ThRuSi$_{2}$ (P2$_{1}$/m) by r2SCAN → unit-cell volume 148.6 Å³, number of formula units Z 2
Na$_{2}$Au$_{2}$Zn (Immm) by r2SCAN → unit-cell volume (Z = 2) 214.8 Å³
Ba$_{2}$Au$_{6}$Sn$_{3}$ (P-62m) by r2SCAN → unit-cell volume 291.7 Å³, number of formula units Z 1, volume per atom 26.52 Å³
Ti2CO2 (I-4m2) by PET-OMat-S+D3(BJ) (machine-learned potential) → unit-cell volume (10 atoms) 121.1 Å³
Cd$_{2}$Hg$_{2}$Zn$_{4}$P$_{4}$BrCl$_{3}$ (Fmm2) by PET-OMAD-S (machine-learned potential) → unit-cell volume 1578 Å³, number of formula units Z 4
uraninite (UO$_{2}$) by r2SCAN0 → unit-cell volume (12 atoms) 162.8 Å³
defect chalcopyrite CdGa$_{2}$Se$_{4}$ by SevenNet-l3i5+D3(BJ) (machine-learned potential) → unit-cell volume 358.4 Å³, number of formula units Z 2
AuBiO$_{2}$ (P2$_{1}$/m) by LDA → unit-cell volume (Z = 2) 133.1 Å³